Simulation summary

[SevenNet-0 (machine-learned potential)] NbZrPb2O6 in Fm-3m: volume of the conventional unit cell (Z = 4) = 575.7 Å³, volume per atom = 14.39 Å³